Q: What does r²SCAN give for Pd3Cu5Au3 (space group Cm)?
A: The resistivity–mean free path product along the worst axis is 14.9 ×10⁻¹⁶ Ω m².